1. WPdNi4 (space group F-43m): EAM (force field) bulk modulus 195 GPa